DFT results

ordered Hf0.75Zr0.25PdGe (Cm), +0.5% [100] uniaxial strain by PBEsol → average volume per atom 17.1 A^3/atom
rhombohedral InSe(0001) contacted by VH2(111) by r2SCAN+rVV10 with HSE06 band edges (remark: this method failed a lab check: a barrier's change between two metals on one substrate) → n-type barrier height -0.32 eV, p-type barrier height 1.44 eV
film of FeSn(10-10) on Au(111), fit 2 by r2SCAN+rVV10 → interface separation energy 2.09 J/m2, smallest cross-interface atomic separation 2.74 Å, ΔΦ (FeSn relative to Au) -0.804 eV
Ag2HfS3 (Cmce) by evGW0 from r2SCAN → minimum vertical QP gap in eigenvalue-only self-consistent GW with fixed W (evGW0) 2.45 eV
KLi3B4O8 (R-3) by r²SCAN → energy spacing of the two uppermost valence bands 0.01 eV
InMnScSe3 (Cmcm) by r2SCAN+rVV10 → average volume per atom 24.1 A^3/atom
CoNi3 (Pmmm), (012) surface, ending in CoNi3 over CoNi3 by r²SCAN → magnetization integrated within the sphere around each topmost Ni atom 0.83 μB, magnetization integrated within the sphere around each topmost Co atom 2.03 μB
BaIrLaO6 (P312) by r²SCAN → electron occupation of the 5p subshell per barium atom 5.9, occupied Ba 5p band centre relative to EF -11.19 eV, electron occupation of the 5d subshell per lanthanum atom 1.1, occupied La 5d band centre relative to EF -3.25 eV, electron occupation of the 4f subshell per lanthanum atom 0.3, occupied La 4f band centre relative to EF -1.98 eV
As4Cu3MgSr2 (P-4m2) by r²SCAN → σ_abs/V for a small spherical nanoparticle in water at λ = 400–700 nm 11 μm²/μm³, σ_abs/V for a small spherical nanoparticle in water at λ = 700–1350 nm 12 μm²/μm³
DyRu2Si2 (I4/mmm) by r²SCAN → Vzz at the Ru nucleus 6.14 ×10²¹ V/m², Ru quadrupolar asymmetry parameter ηQ 0.00, unsigned quadrupole coupling constant (QCC) of Ru 68.3 MHz, highest NQR transition frequency for Ru 20.5 MHz, Vzz at the Si nucleus 2.19 ×10²¹ V/m², Si quadrupolar asymmetry parameter ηQ 0.00
MoSe3Sr (Pm-3m) by LDA → calculated electronic band gap 0.00 eV
BrOPa (C2/m) by r2SCAN+rVV10 → average volume per atom 22.2 A^3/atom
AuMg5Pt4 (P4/mmm) by r²SCAN → spectral width of the indefinite-permittivity range 0.00 eV, interband ε2 averaged over 800–2500 nm 33
Hf2NSn MAX phase by r²SCAN → volumetric mass density 12.24 g/cm3, mean nearest-neighbour distance 2.448 Å, lattice parameter along the a axis 3.252 Å, lattice parameter c 14.51 Å, average Hf-site bond length (3 nearest neighbors) 2.255 Å [measured: a = 3.31, c = 14.3 Å (MAX phase)]
Ni2SiSr (Pmmn) by r²SCAN → average volume per atom 18.3 A^3/atom
La2YRhAl3Si2 (Amm2) by r²SCAN → elastic stiffness constant C11 176 GPa, elastic stiffness constant C12 72.9 GPa, elastic stiffness constant C13 55.4 GPa, elastic stiffness constant C22 99.1 GPa, elastic stiffness constant C23 58.0 GPa, elastic stiffness constant C33 142 GPa